Calculated properties

| compound | symmetry | functional | r²SCAN bandgap including SOC [eV] |
|---|---|---|---|
| C4H10Sb | P-1 | r2SCAN + spin-orbit coupling | 1.51 |